Computed values

theta-TaN (P-6m2); r2SCAN meta-GGA; R(450 nm) 42 %; R(550 nm) 41 %; R(633 nm) 41 %; R(650 nm) 41 %
Heusler Pd2LiGe; r2SCAN meta-GGA; D(E_F) 0.41 per eV per atom
RuInNiLaO6 (P4/nmm); r2SCAN+U; crystallographic density D_x 7.04 g cm⁻³; energy above the convex hull of competing phases 302 meV per atom; total DOS at the Fermi energy 0.09 per eV per atom
Pt2Pd3Rh (P4/mmm); r2SCAN meta-GGA; real part of the relative permittivity at 633 nm -23; imaginary part of the relative permittivity at 633 nm 23
Au3F8 (P21/c), Au and F on each other's sites, charge: 0; r2SCAN+rVV10; E_f (close antisite pair) 2.68 eV
VMg3S4 (R-3m); r2SCAN+rVV10 (remark: without scattering by spins); r2SCAN-BTE κ_l ∥ a at 300 K 10.87 W/(m K); r2SCAN lattice thermal conductivity κ_L in the b direction at 300 K from the phonon Boltzmann equation 10.87 W/(m K); lattice thermal conductivity along [001] at 300 K obtained by solving the BTE with r2SCAN force constants 9.08 W/(m K); isotopically pure average lattice thermal conductivity at 300 K (r2SCAN, BTE) 10.61 W/(m K); lattice contribution to the thermal conductivity at 300 K, maximized over direction (Boltzmann equation, r2SCAN functional) 10.87 W/(m K)
VCl2 (C2/m), +3% shear strain between [010] and [001]; rVV10; net magnetization 0.00 μB/atom
AlLi2H5 (Cmcm); r2SCAN meta-GGA; energy above the ground-state hull 20 meV per atom; crystal binding energy relative to isolated atoms 2.58 eV atom⁻¹; crystallographic density D_x 1.01 g cm⁻³
Nb6Ba3Si4O26 (P-62m), holes in the valence band; HSE06+SOC (remark: The holes are so heavy that they may hop rather than move in bands, which the calculation assumes); maximum power factor divided by relaxation time at 300 K 13 ×10¹⁰ W/(m K² s); maximum power factor divided by relaxation time at 600 K 13 ×10¹⁰ W/(m K² s); maximum power factor divided by relaxation time at 900 K 12 ×10¹⁰ W/(m K² s)
Ir2Zr7Te2 (Imm2); r2SCAN meta-GGA; occupation n_5p per Te atom 4.4; E_F-referenced center of mass of the occupied Te 5p partial DOS -4.70 eV
312 MAX phase SnTi3C2; r2SCAN meta-GGA; mean Bader atomic volume of titanium 9.1 Å^3; mean Bader atomic volume of tin 25.6 Å^3; mean Bader atomic volume of carbon 13.3 Å^3
ZnGaInO4 (P2/m), vacancy–tin complex (VGa–SnIn), alloy in an ordered configuration; PBE0 (remark: the host may rearrange around Sn_In–v_Ga(+1); the host may rearrange around v_Ga(0); v_Ga can rearrange into a lower defect); binding energy of the complex for (Sn(In)–V(Ga))⁺ formed from Sn(In)⁺ + V(Ga)⁰ (energy released on pairing) -0.02 eV
CoFeCaAs2 (I-4m2); r2SCAN meta-GGA; (ρλ)_max (worst transport axis) 27.3 ×10⁻¹⁶ Ω m²
AgCuS (Pnma), Sm on Ag's site, in the growth that favours it most; r2SCAN with HSE06 band edges (remark: further charges may be stable); defect formation energy at the valence band maximum (q = +2) 1.91 eV; defect formation energy at the valence band maximum (q = +1) 2.63 eV; defect formation energy at the valence band maximum (q = 0) 3.59 eV
Ti4ThHgAg2O12 (Immm); r2SCANh; enthalpy of formation -2.67 eV atom⁻¹
alpha-Ti, (10-10) in-plane biaxial strain of +2.4%; AM05 (remark: without LO-TO splitting); highest phonon wavenumber at q = 0 (without LO–TO splitting) 158 cm⁻¹
Ga4CoRu2Sc (R-3m); r2SCAN meta-GGA; unit-cell parameter a 4.244 Å; cell parameter along the c axis 21.67 Å; crystallographic density D_x 8.620 g cm⁻³; mean nearest-neighbour distance 2.523 Å; minimum interatomic distance 2.445 Å
K2PaU3O12 (R-3m); r2SCAN meta-GGA; site-projected magnetic moment of U 0.30 Bohr magnetons
ordered Sr0.8Ca0.2Mg (P4/mmm); r2SCAN meta-GGA; (ρλ)_max (worst transport axis) 15.3 ×10⁻¹⁶ Ω m²
LaTeCl (P4/nmm); HSE06 hybrid DFT; mean atomic volume 28.5 A^3/atom
Ta2Fe3Ru (P63/mmc); r2SCAN meta-GGA; K_0 198 GPa
Zn2Hg2Se3Te (R3m), neutral zinc vacancy (VZn) (site 2 of 2), supercell of 32 atoms; r2SCAN+D4; calculated energy separation between the highest filled and lowest empty states 0.000 eV
Ga2BiSbSe4Te2 (Cm); r2SCAN+D3(BJ); minimum optical phonon frequency ω_min at the Γ point (imaginary modes negative) 23.64 cm⁻¹
Li6USe6 (R-3m); r2SCAN+rVV10; energy above the ground-state hull 93 meV per atom; crystal binding energy relative to isolated atoms 3.72 eV atom⁻¹; crystallographic density D_x 3.87 g cm⁻³; DFT+SOC formation energy -1.281 eV atom⁻¹
BiY3O3 (C2/m), zirconium at the yttrium position (ZrY), 4i Wyckoff site with reduced coordinates (0.13, 0, 0.9); HSE06 hybrid DFT (remark: further charges may be stable); (+/0) charge transition level above the VBM 0.20 eV; donor ionization energy (+/0) 0.51 eV; acceptor ionization energy (0/−) 0.27 eV; (0/−) charge transition level below the CBM 0.45 eV; (−/3−) charge transition level above the VBM 0.42 eV; (−/3−) charge transition level below the CBM 0.29 eV
P-3m1 Sc2C(0001) on P63mc GaN(11-20), fit 2; r2SCAN+rVV10; smallest cross-interface atomic separation 2.21 Å; interface dipole potential step ΔV -0.404 eV
Sn2ZrS6, sheet; DFT (PBEsol); E_vac − E_CBM 5.69 eV
Co3FeYB (P6/mmm); DFT (PBEsol); current-weighted average electron MFP ⟨ℓ⟩ at 300 K 2.2 nm; magnitude of the current spin polarization 0.0 %
RbHSO4 (P21/c); r2SCAN meta-GGA; occupation n_4p per Rb atom 6.0; Rb 4p-band center vs. VBM (occupied states) -7.96 eV; occupation n_1s per H atom 0.4; H 1s-band center vs. VBM (occupied states) -8.40 eV; occupation n_3p per S atom 1.3; S 3p-band center vs. VBM (occupied states) -5.93 eV
PbPdHf (F-43m); HSE06 hybrid DFT; mean atomic volume 21.8 A^3/atom
Hg3InI4 (Cmcm), (113) surface; r2SCAN+rVV10; surface energy per unit area 0.21 J/m²
LaRhPtAl2 (P4/nmm); r2SCAN meta-GGA; plasma energy ħω_p 3.71 eV; rms electron group velocity at E_F 4.49 ×10⁵ m/s; resistivity–mean free path product (ρλ) 17.6 ×10⁻¹⁶ Ω m²; min. plasma freq. 2.83 eV; largest principal plasma frequency 4.08 eV; resistivity–mean free path product along the best axis 14.4 ×10⁻¹⁶ Ω m²